Calculated properties

compound & space group & case & method & remark & result \\
\hline
Sr$_{3}$SiO$_{5}$ & P4/ncc, no. 130 & electrons as charge carriers & HSE06+SOC & - & Seebeck coefficient at 300 K and a carrier concentration of 1e+18 cm⁻³ -379 μV K⁻¹; Seebeck coefficient at 300 K and a carrier concentration of 1e+19 cm⁻³ -190 μV K⁻¹; Seebeck coefficient at 300 K and a carrier concentration of 1e+20 cm⁻³ -61 μV K⁻¹ \\
TiZr$_{3}$S$_{8}$ & R-3m, no. 166 & hole-type charge carriers & HSE06+SOC & - & Seebeck coefficient at 300 K and a carrier concentration of 1e+18 cm⁻³ 610 μV K⁻¹; Seebeck coefficient at 300 K and a carrier concentration of 1e+19 cm⁻³ 412 μV K⁻¹; Seebeck coefficient at 300 K and a carrier concentration of 1e+20 cm⁻³ 216 μV K⁻¹; Seebeck coefficient at 300 K and a carrier concentration of 1e+21 cm⁻³ 61 μV K⁻¹ \\
Ni$_{9}$Ti$_{2}$Zr & R-3m, no. 166 & hole-type charge carriers & r2SCAN+SOC & The undoped crystal's own electrons and holes change the coefficient by 10 μV/K or more up to 10²¹ per cm³ at 300 K, up to 10²¹ at 600 K and up to 10²¹ at 900 K, and the second set's often at heavier doping and lower temperature too. Those values, of which some even have their sign reversed, hang on the overlap, and on giving electrons and holes the same relaxation time. HSE06 gives these bands no gap & Seebeck coefficient at 300 K and a carrier concentration of 1e+18 cm⁻³ -15 μV K⁻¹; Seebeck coefficient at 300 K and a carrier concentration of 1e+19 cm⁻³ -15 μV K⁻¹; Seebeck coefficient at 300 K and a carrier concentration of 1e+20 cm⁻³ -14 μV K⁻¹; Seebeck coefficient at 300 K and a carrier concentration of 1e+21 cm⁻³ 5 μV K⁻¹ \\
AlN & F-43m & electrons & r2SCAN+SOC & - & Seebeck coefficient at 300 K and a carrier concentration of 1e+18 cm⁻³ -464 μV K⁻¹; Seebeck coefficient at 300 K and a carrier concentration of 1e+19 cm⁻³ -269 μV K⁻¹; Seebeck coefficient at 300 K and a carrier concentration of 1e+20 cm⁻³ -103 μV K⁻¹; Seebeck coefficient at 300 K and a carrier concentration of 1e+21 cm⁻³ -25 μV K⁻¹ \\
K$_{3}$NaS$_{2}$O$_{8}$ & P-3m1, no. 164 & electrons as charge carriers & r2SCAN+SOC & - & Seebeck coefficient at 300 K and a carrier concentration of 1e+18 cm⁻³ -408 μV K⁻¹; Seebeck coefficient at 300 K and a carrier concentration of 1e+19 cm⁻³ -216 μV K⁻¹; Seebeck coefficient at 300 K and a carrier concentration of 1e+20 cm⁻³ -70 μV K⁻¹ \\
Ba$_{2}$TeSe$_{2}$ & I4/mmm, no. 139 & hole-type charge carriers & r2SCAN+SOC & - & Seebeck coefficient at 300 K and a carrier concentration of 1e+18 cm⁻³ 543 μV K⁻¹; Seebeck coefficient at 300 K and a carrier concentration of 1e+19 cm⁻³ 353 μV K⁻¹; Seebeck coefficient at 300 K and a carrier concentration of 1e+20 cm⁻³ 209 μV K⁻¹; Seebeck coefficient at 300 K and a carrier concentration of 1e+21 cm⁻³ 73 μV K⁻¹ \\
Cs$_{2}$N$_{3}$Br & P4/mbm, no. 127 & electrons as charge carriers & r2SCAN+SOC & - & Seebeck coefficient at 300 K and a carrier concentration of 1e+18 cm⁻³ -454 μV K⁻¹; Seebeck coefficient at 300 K and a carrier concentration of 1e+19 cm⁻³ -260 μV K⁻¹; Seebeck coefficient at 300 K and a carrier concentration of 1e+20 cm⁻³ -97 μV K⁻¹; Seebeck coefficient at 300 K and a carrier concentration of 1e+21 cm⁻³ -41 μV K⁻¹ \\
BaSCNCl & P2$_{1}$/m, no. 11 & hole-type charge carriers & r2SCAN+SOC & - & Seebeck coefficient at 300 K and a carrier concentration of 1e+18 cm⁻³ 683 μV K⁻¹; Seebeck coefficient at 300 K and a carrier concentration of 1e+19 cm⁻³ 485 μV K⁻¹; Seebeck coefficient at 300 K and a carrier concentration of 1e+20 cm⁻³ 292 μV K⁻¹; Seebeck coefficient at 300 K and a carrier concentration of 1e+21 cm⁻³ 135 μV K⁻¹ \\
ScIrSi & Pnma & holes & r2SCAN+SOC & The undoped crystal's own electrons and holes change the coefficient by 10 μV/K or more up to 10²¹ per cm³ at 300 K, up to 10²¹ at 600 K and up to 10²¹ at 900 K, and the second set's often at heavier doping and lower temperature too. Those values, of which some even have their sign reversed, hang on the overlap, and on giving electrons and holes the same relaxation time. HSE06 gives these bands no gap & Seebeck coefficient at 300 K and a carrier concentration of 1e+18 cm⁻³ -7 μV K⁻¹; Seebeck coefficient at 300 K and a carrier concentration of 1e+19 cm⁻³ -7 μV K⁻¹; Seebeck coefficient at 300 K and a carrier concentration of 1e+20 cm⁻³ -6 μV K⁻¹; Seebeck coefficient at 300 K and a carrier concentration of 1e+21 cm⁻³ -1 μV K⁻¹ \\
RbScO2 & R-3m & electrons & HSE06+SOC & - & Seebeck coefficient at 300 K and a carrier concentration of 1e+18 cm⁻³ -534 μV K⁻¹; Seebeck coefficient at 300 K and a carrier concentration of 1e+19 cm⁻³ -337 μV K⁻¹; Seebeck coefficient at 300 K and a carrier concentration of 1e+20 cm⁻³ -154 μV K⁻¹; Seebeck coefficient at 300 K and a carrier concentration of 1e+21 cm⁻³ -41 μV K⁻¹ \\
La$_{2}$LiSbO$_{6}$ & P2$_{1}$/c, no. 14 & hole-type charge carriers & r2SCAN+SOC & - & Seebeck coefficient at 300 K and a carrier concentration of 1e+18 cm⁻³ 757 μV K⁻¹; Seebeck coefficient at 300 K and a carrier concentration of 1e+19 cm⁻³ 559 μV K⁻¹; Seebeck coefficient at 300 K and a carrier concentration of 1e+20 cm⁻³ 363 μV K⁻¹; Seebeck coefficient at 300 K and a carrier concentration of 1e+21 cm⁻³ 177 μV K⁻¹ \\
ScBa$_{2}$O$_{3}$F & I4mm, no. 107 & electrons as charge carriers & r2SCAN+SOC & - & Seebeck coefficient at 300 K and a carrier concentration of 1e+18 cm⁻³ -420 μV K⁻¹; Seebeck coefficient at 300 K and a carrier concentration of 1e+19 cm⁻³ -228 μV K⁻¹; Seebeck coefficient at 300 K and a carrier concentration of 1e+20 cm⁻³ -77 μV K⁻¹ \\
LaTeF & P6$_{3}$/mmc, no. 194 & electrons as charge carriers & r2SCAN+SOC & - & Seebeck coefficient at 300 K and a carrier concentration of 1e+18 cm⁻³ -357 μV K⁻¹; Seebeck coefficient at 300 K and a carrier concentration of 1e+19 cm⁻³ -173 μV K⁻¹; Seebeck coefficient at 300 K and a carrier concentration of 1e+20 cm⁻³ -54 μV K⁻¹ \\
ZnAg$_{2}$GeTe$_{4}$ & I-4, no. 82 & hole-type charge carriers & HSE06+SOC & - & Seebeck coefficient at 300 K and a carrier concentration of 1e+18 cm⁻³ 364 μV K⁻¹; Seebeck coefficient at 300 K and a carrier concentration of 1e+19 cm⁻³ 196 μV K⁻¹; Seebeck coefficient at 300 K and a carrier concentration of 1e+20 cm⁻³ 88 μV K⁻¹; Seebeck coefficient at 300 K and a carrier concentration of 1e+21 cm⁻³ 28 μV K⁻¹ \\
laurionite-type BaOHI & - & hole-type charge carriers & r2SCAN+SOC & - & Seebeck coefficient at 300 K and a carrier concentration of 1e+18 cm⁻³ 537 μV K⁻¹; Seebeck coefficient at 300 K and a carrier concentration of 1e+19 cm⁻³ 343 μV K⁻¹; Seebeck coefficient at 300 K and a carrier concentration of 1e+20 cm⁻³ 176 μV K⁻¹; Seebeck coefficient at 300 K and a carrier concentration of 1e+21 cm⁻³ 93 μV K⁻¹ \\
PO$_{2}$F & P2$_{1}$2$_{1}$2$_{1}$, no. 19 & hole-type charge carriers & HSE06+SOC & - & Seebeck coefficient at 300 K and a carrier concentration of 1e+18 cm⁻³ 768 μV K⁻¹; Seebeck coefficient at 300 K and a carrier concentration of 1e+19 cm⁻³ 569 μV K⁻¹; Seebeck coefficient at 300 K and a carrier concentration of 1e+20 cm⁻³ 372 μV K⁻¹; Seebeck coefficient at 300 K and a carrier concentration of 1e+21 cm⁻³ 182 μV K⁻¹ \\